With r2SCAN, we obtain for the (001) surface of Cu2CdSnTe4 (I-42m) (remark: on (001), next to Cu) a r2SCAN dissociative adsorption energy of H2 (adjacent fragments) of 1.18 eV.